Simulation summary

MoP<sub>2</sub> (C2/m, #12) by PET-OMAD-S (machine-learned potential) -> softest optical mode frequency at q = 0 (negative if unstable) 178.3 cm-1, coefficient of linear expansion at 300 K averaged over the three principal axes 5.935 10⁻⁶/K, thermodynamic Grüneisen parameter γ<sub>th</sub> at 300 K 1.274, heat capacity at constant pressure (300 K) 64.05 J/(mol K), 298.15 K entropy 61.92 J/(mol K)
Rh<sub>3</sub>ScC (Pm-3m, #221) by PBEsol -> softest optical mode frequency at q = 0 (negative if unstable) 133.9 cm-1, coefficient of linear expansion at 300 K averaged over the three principal axes 7.363 10⁻⁶/K, thermodynamic Grüneisen parameter γ<sub>th</sub> at 300 K 1.950, heat capacity at constant pressure (300 K) 109.90 J/(mol K), 298.15 K entropy 143.60 J/(mol K)
Ge3HfO8 (P2/m) by PBEsol -> softest optical mode frequency at q = 0 (negative if unstable) 111.0 cm-1, coefficient of linear expansion at 300 K averaged over the three principal axes 4.379 10⁻⁶/K, thermodynamic Grüneisen parameter γ<sub>th</sub> at 300 K 1.007, heat capacity at constant pressure (300 K) 217.7 J/(mol K), 298.15 K entropy 197.2 J/(mol K)
AlTa (P-6m2, #187) by PBEsol -> softest optical mode frequency at q = 0 (negative if unstable) 173.7 cm-1, coefficient of linear expansion at 300 K averaged over the three principal axes 6.802 10⁻⁶/K, basal-plane linear expansion coefficient α<sub>⊥</sub> at 300 K 7.249 10⁻⁶/K, linear thermal expansion coefficient parallel to the c axis at 300 K 5.909 10⁻⁶/K, thermodynamic Grüneisen parameter γ<sub>th</sub> at 300 K 1.457, heat capacity at constant pressure (300 K) 46.90 J/(mol K); vs experiment: AlTa (phase not stated): linear thermal expansion coefficient 11.43 10⁻⁶/K
orthorhombic Cu2GeSe3 (Imm2) by PET-OMAD-S (machine-learned potential) -> softest optical mode frequency at q = 0 (negative if unstable) 51.62 cm-1, coefficient of linear expansion at 300 K averaged over the three principal axes 8.289 10⁻⁶/K, thermodynamic Grüneisen parameter γ<sub>th</sub> at 300 K 0.906, heat capacity at constant pressure (300 K) 143.28 J/(mol K), 298.15 K entropy 228.18 J/(mol K); vs experiment: linear thermal expansion coefficient 8.4 10⁻⁶/K (300 K), heat capacity 148 J/(mol K) (300 K), standard entropy 223.4 J/(mol K) (298 K, EMF)
AuCaSrAs (F-43m, #216) by r2SCAN -> softest optical mode frequency at q = 0 (negative if unstable) 66.55 cm-1, coefficient of linear expansion at 300 K averaged over the three principal axes 18.74 10⁻⁶/K, thermodynamic Grüneisen parameter γ<sub>th</sub> at 300 K 1.817, heat capacity at constant pressure (300 K) 100.36 J/(mol K), 298.15 K entropy 182.24 J/(mol K)
Al<sub>5</sub>ZrTi<sub>2</sub> (I4/mmm, #139) by PBEsol -> softest optical mode frequency at q = 0 (negative if unstable) 159.5 cm-1, coefficient of linear expansion at 300 K averaged over the three principal axes 9.677 10⁻⁶/K, thermodynamic Grüneisen parameter γ<sub>th</sub> at 300 K 1.457, heat capacity at constant pressure (300 K) 182.16 J/(mol K), 298.15 K entropy 190.80 J/(mol K)
GaAgTe<sub>2</sub> (P-4m2, #115) by PBEsol -> softest optical mode frequency at q = 0 (negative if unstable) 37.02 cm-1, coefficient of linear expansion at 300 K averaged over the three principal axes 6.309 10⁻⁶/K, thermodynamic Grüneisen parameter γ<sub>th</sub> at 300 K 0.689, heat capacity at constant pressure (300 K) 97.04 J/(mol K), 298.15 K entropy 178.24 J/(mol K); vs experiment: GaAgTe2 (I-42d): linear thermal expansion coefficient 4.2 10⁻⁶/K, standard entropy 186.8 J/(mol K) (298 K, EMF)
B3As2Sb (P3m1) by r2SCAN -> softest optical mode frequency at q = 0 (negative if unstable) 103.1 cm-1, coefficient of linear expansion at 300 K averaged over the three principal axes 4.434 10⁻⁶/K, basal-plane linear expansion coefficient α<sub>⊥</sub> at 300 K 4.590 10⁻⁶/K, linear thermal expansion coefficient parallel to the c axis at 300 K 4.122 10⁻⁶/K, thermodynamic Grüneisen parameter γ<sub>th</sub> at 300 K 0.861, heat capacity at constant pressure (300 K) 106.74 J/(mol K)
BaNbNO2 (P4mm) by PBEsol -> softest optical mode frequency at q = 0 (negative if unstable) 130.4 cm-1, coefficient of linear expansion at 300 K averaged over the three principal axes 7.465 10⁻⁶/K, thermodynamic Grüneisen parameter γ<sub>th</sub> at 300 K 0.952, heat capacity at constant pressure (300 K) 101.25 J/(mol K), 298.15 K entropy 116.05 J/(mol K)
Al<sub>3</sub>Cu<sub>2</sub>La (P6/mmm, #191) by PBEsol -> softest optical mode frequency at q = 0 (negative if unstable) 113.4 cm-1, coefficient of linear expansion at 300 K averaged over the three principal axes 12.39 10⁻⁶/K, thermodynamic Grüneisen parameter γ<sub>th</sub> at 300 K 1.652, heat capacity at constant pressure (300 K) 141.78 J/(mol K), 298.15 K entropy 185.40 J/(mol K)
Rh3Cu (P4/mmm) by PET-OMAD-S (machine-learned potential) -> softest optical mode frequency at q = 0 (negative if unstable) 131.2 cm-1, coefficient of linear expansion at 300 K averaged over the three principal axes 8.861 10⁻⁶/K, thermodynamic Grüneisen parameter γ<sub>th</sub> at 300 K 2.225, heat capacity at constant pressure (300 K) 95.16 J/(mol K), 298.15 K entropy 120.92 J/(mol K)